Calculated properties

Y6N5F (C2/m) / r²SCAN / magnetic moment: 0.00 μB/formula unit
Mg4Ta6Mo6InGeC9 (Cm) / r²SCAN / magnetic moment: 0.00 μB/formula unit
Fe2ZrO5 (Cmcm) / r²SCAN+U / magnetic moment: 0.00 μB/formula unit
Zr2Mn3Ir (R-3m) / r²SCAN (remark: the magnetic order is undecided) / magnetic moment: 2.43 μB/formula unit
Hf2SiAs3 (P-4m2) / r²SCAN / magnetic moment: 0.00 μB/formula unit
Mn2FeSi (F-43m) / r²SCAN / magnetic moment: 2.0 μB/formula unit
Sr2MoO5 (P1) / HSE06 / magnetic moment: 0.00 μB/formula unit
GdV2B6 (P6/mmm) / r²SCAN / magnetic moment: 6.86 μB/formula unit
monoclinic PrPO4 / r²SCAN+rVV10 (remark: 4f moments left out) / magnetic moment: 0.00 μB/formula unit
Fe2CoNi (Pmmm) / RPBE / magnetic moment: 7.58 μB/formula unit
KCoO2 (P4/mmm) / r²SCAN+U (remark: the magnetic order is undecided) / magnetic moment: 3.19 μB/formula unit
YHfNbO6 (Pc) / r²SCAN / magnetic moment: 0.00 μB/formula unit